Computed values

formula, symmetry, system, method, remark, result
zinc-blende GaAs, F-43m, B on Ga's site next to interstitial H, HSE, -, ε(1+/0) − Ev 0.43 eV; donor ionization energy (1+/0) 0.92 eV; acceptor ionization energy (0/1-) 0.55 eV; Ec − ε(0/1-) 0.80 eV
cinnabar HgTe, -, interstitial Hg (Hg_i), HSE, further charges may be stable, ε(2+/1+) − Ev 0.94 eV; Ec − ε(2+/1+) 0.02 eV; ε(1+/0) − Ev 0.95 eV; donor ionization energy (1+/0) 0.00 eV
Mg3CaGeN4, "Cm, no. 8", "substitutional O on the N site (O_N), site 2a at 0.73 0 0.33", r²SCAN with HSE06 band edges, further charges may be stable, ε(1+/1-) − Ev 2.17 eV
glassy HfSiO4, -, "substitutional Cd on the Si site (Cd_Si), mean over sites", r²SCAN, the same calculation in HSE06 failed its lab check; a learned potential made the glass, acceptor ionization energy (0/1-) 1.48 eV; ε(1-/2-) − Ev 1.22 eV; ε(0/2-) − Ev 1.35 eV
corundum (Al2O3), -, substitutional Zr on the Al site paired with substitutional Cl on the O site (Zr_Al–Cl_O), HSE, -, ε(2+/1+) − Ev 5.44 eV; Ec − ε(2+/1+) 2.67 eV; ε(1+/0) − Ev 6.62 eV; donor ionization energy (1+/0) 1.48 eV
β-Si3N4, -, substitutional Ti on the Si site paired with substitutional Mg on the Si site (Ti_Si–Mg_Si), HSE, the host may rearrange around Mg_Si–Ti_Si(+1), ε(1+/0) − Ev 0.16 eV; donor ionization energy (1+/0) 5.61 eV
ordered Hf0.5Zr0.5O2, "Pc, no. 7", "substitutional Mg on the Hf site paired with substitutional Ga on the Hf site (Mg_Hf–Ga_Hf), an ordered alloy", r²SCAN, the host may rearrange around Ga_Hf–Mg_Hf(0); the host may rearrange around Ga_Hf–Mg_Hf(-1), acceptor ionization energy (0/1-) 0.54 eV
Ag2CdSnS4, Pc, "F on S's site, site 2a at 0.14 0.33 0.26", HSE, -, ε(1+/1-) − Ev 1.41 eV; Ec − ε(1+/1-) 0.17 eV
α-quartz SiO2, -, substitutional Mg on the Si site paired with substitutional Hf on the Si site (Mg_Si–Hf_Si), r²SCAN, -, ε(1-/2-) − Ev 2.81 eV
MgSrP3O2N5, "P2_1/c, no. 14", substitutional Al on the Mg site (Al_Mg), HSE, further charges may be stable, ε(1+/0) − Ev 4.90 eV; donor ionization energy (1+/0) 0.72 eV; acceptor ionization energy (0/1-) 4.98 eV; Ec − ε(0/1-) 0.63 eV
WS2, P-6m2, interstitial S, r²SCAN+rVV10 with HSE06 band edges, further charges may be stable, ε(0/2-) − Ev 1.48 eV; Ec − ε(0/2-) 0.21 eV
Ruddlesden–Popper Ti2Sr3O7, "I4/mmm, no. 139", "substitutional Pm on the Sr site (Pm_Sr), site 4e at 0 0 0.18", HSE, 4f levels left out, ε(1+/0) − Ev 3.46 eV; donor ionization energy (1+/0) 0.00 eV
Zn2SrO3, "Immm, no. 71", substitutional Pr on the Sr site (Pr_Sr), HSE, 4f levels left out, ε(1+/0) − Ev 2.97 eV; donor ionization energy (1+/0) 0.01 eV
In6TeO12, "R-3, no. 148", In vacancy (V_In), r²SCAN with HSE06 band edges, further charges may be stable, ε(3+/2+) − Ev 0.40 eV; Ec − ε(3+/2+) 2.47 eV; ε(2+/1+) − Ev 1.09 eV; Ec − ε(2+/1+) 1.78 eV; ε(1+/0) − Ev 1.76 eV; donor ionization energy (1+/0) 1.11 eV
orthorhombic Ta3N5, -, "N vacancy (V_N), site 8f at 0 0.05 0.12", r²SCAN with HSE06 band edges, further charges may be stable, ε(3+/1+) − Ev 1.82 eV; Ec − ε(3+/1+) 0.41 eV
monoclinic HfO2, P21/c, Sc on Hf's site next to Ta on Hf's site, PBE0, -, ε(1+/0) − Ev 0.75 eV; acceptor ionization energy (0/1-) 5.18 eV; ε(1-/2-) − Ev 5.79 eV
c-BN, -, substitutional C on the N site paired with substitutional C on the B site (C_N–C_B), HSE, -, ε(1+/0) − Ev 0.10 eV; donor ionization energy (1+/0) 5.70 eV
In2Si2O7, C2/m, interstitial Si, HSE, further charges may be stable, ε(4+/2+) − Ev 2.68 eV; Ec − ε(4+/2+) 2.03 eV; ε(2+/0) − Ev 3.91 eV; Ec − ε(2+/0) 0.80 eV
4H-SiC, P63mc, interstitial P, DD-RSH-CAM, further charges may be stable, ε(3+/1+) − Ev 1.17 eV; Ec − ε(3+/1+) 2.18 eV; ε(1+/1-) − Ev 2.35 eV; Ec − ε(1+/1-) 1.01 eV
Nb2Ca4O9, "P2_1/c, no. 14", "substitutional La on the Ca site (La_Ca), site 4e at 0.29 0.5 0.77", HSE, further charges may be stable, ε(1+/0) − Ev 4.53 eV; donor ionization energy (1+/0) 0.42 eV
C2H3ClCuN, "Pnma, no. 62", "H vacancy (V_H), site 4c at 0.2 0.25 0.43", HSE, "The perfect crystal gains by a distortion that a defect or a carrier set off in another calculation, so it is probably unstable at 0 K, and these numbers are for the undistorted form", acceptor ionization energy (0/1-) 1.49 eV; Ec − ε(0/1-) 2.79 eV
B-Ta2O5, -, Ag at an interstitial site (Ag_i), HSE, further charges may be stable, ε(3+/2+) − Ev 0.90 eV; Ec − ε(3+/2+) 3.80 eV; ε(2+/1+) − Ev 1.21 eV; Ec − ε(2+/1+) 3.50 eV
Cu2CdGeSe2S2, C2, Cd vacancy, r²SCAN with HSE06 band edges, -, acceptor ionization energy (0/1-) 0.05 eV; Ec − ε(0/1-) 1.15 eV; ε(1-/2-) − Ev 0.21 eV; Ec − ε(1-/2-) 0.99 eV
SrSnP2O8, "C2/c, no. 15", H at an interstitial site (H_i), r²SCAN with HSE06 band edges, -, ε(1+/1-) − Ev 4.21 eV; Ec − ε(1+/1-) 1.62 eV